Computed values

Calculations on BaCa2MgCd5AsP5 (space group P3m1) with r²SCAN, over all directions yield a conduction-band effective mass of 0.23 m_e.
Calculations on IrLu in contact with ZrO2 with r²SCAN with HSE06 band edges (remark: a learned potential made the glass; doubtful) yield a hole barrier height of 4.26 eV.
With r²SCAN, we obtain for Si5CSn4 (space group R3m) (under biaxial strain of -0.5% in the (11-20) plane) an electronic density of states near the Fermi level (within about 0.2 eV) of 0.060 states/eV per atom, a total energy per atom referenced to zero strain of 0.648 meV/atom and an average in-plane normal stress (+ tensile, − compressive) of -0.835 GPa.
With r²SCAN, we obtain for Cu3ZnGe (space group P-1) an unscreened plasma energy of the conduction electrons of 5.67 eV, a smallest principal Drude plasma energy ħω_p of 4.80 eV, a lowest plasmon energy of 14.79 eV, a −Re(ε)/Im(ε) at a wavelength of 633 nm of 0.80, a fraction of incident sunlight absorbed by an opaque specimen of 27 % and a fraction of daylight transmitted by a 10-nm-thick film of 22 %.